r2SCAN predicts that CaLa$_5$S$_8$ (I$\bar{4}$, No. 82) (remark: the crystal is unstable) has an energy given off on taking up solid Mg of 0.66 eV per Mg atom.